r2SCAN meta-GGA run on CaLaPtSi3 (space group Fmmm) finished: color coordinate L* = 75, CIE 1976 a* coordinate = -3, colour coordinate b* = 5, C* = 5
r2SCAN+rVV10 run on alpha-Hg2MoO4 (space group C2/c), at 300 K finished: phonon frequency below which 50% of the heat is carried for a grain size of 100 nm = 39 1/cm, phonon frequency below which 90% of the heat is carried for a grain size of 100 nm = 284 1/cm
r2SCAN+U run on Mg4FeO5 (space group P-1, #2) finished: modulus of rigidity = 92.7 GPa, Young's modulus = 233 GPa, Poisson's ratio ν = 0.26, calculated density = 4.07 g/cc, bulk modulus = 154 GPa, Ranganathan–Ostoja-Starzewski anisotropy index = 0.98 [lab value: Mg0.8Fe0.2O (alloy, rock-salt, Fm-3m): bulk modulus 158 GPa (300 K, isothermal, second-order Birch-Murnaghan fit, X-ray diffraction)]
WC run on RbKCaH4 (space group I4mm, #107), neutral Ca-site vacancy (V_Ca), 35-atom cell, chemical potentials of the pure elements (remark: doubtful: it includes the strain energy of another functional's geometry) finished: formation energy E_f = 6.76 eV
GGA-PBEsol run on TaZr2Si3C6 (space group P3m1) finished: lowest ω_opt(Γ) (< 0 if imaginary) = -26.37 1/cm
HSE06 hybrid DFT run on K5AlW6O22 (space group C2, #5) finished: calculated Eg (direct) = 5.17 eV, calculated energy gap including spin-orbit interaction = 5.12 eV, calculated smallest direct gap including spin–orbit coupling (SOC) = 5.12 eV
r2SCAN meta-GGA run on Li13In3 (space group Fd-3m, #227) finished: C11 = 36.5 GPa, C12 = 16.0 GPa, C44 = 27.7 GPa
r2SCAN+rVV10 shifted to the HSE06 gap run on Sr2MgSb2 (space group Cmc21, #36) finished: calculated absorption onset relative to the band gap = 0.39 eV, threshold energy for direct absorption of 10 per micrometer = 2.43 eV, absorption coefficient at 589 nm from direct transitions = 2.8 per μm, ideal solar conversion efficiency of a 0.5 micron thick PV cell without phonon-assisted absorption = 20.4 %
r2SCAN with the coupling to phonons run on CaMgAl4 (space group F-43m, #216) finished: Sommerfeld constant γ from r2SCAN = 9.17 mJ/(mol K²)
r2SCAN meta-GGA run on Ag6ZnSb (space group P4/mmm, #123) finished: imaginary part of the dielectric constant due to interband transitions at 0.5 eV = 66, imaginary part of the dielectric constant due to interband transitions at 0.75 eV = 63, imaginary part of the dielectric constant due to interband transitions at 1 eV = 49, imaginary part of the dielectric constant due to interband transitions at 1.25 eV = 27, imaginary part of the dielectric constant due to interband transitions at 1.5 eV = 17, imaginary part of the dielectric constant due to interband transitions at 2 eV = 9.8
PET-OMat-S+D3(BJ) (machine-learned potential) run on C5H5NO3S (space group P21/c, #14) finished: lowest ω_opt(Γ) (< 0 if imaginary) = 27.10 1/cm
PET-OMAD-S+D3(BJ) (machine-learned potential) run on SnBrI3 (space group P21), at 4 GPa finished: average volume per atom = 31.3 Å3/atom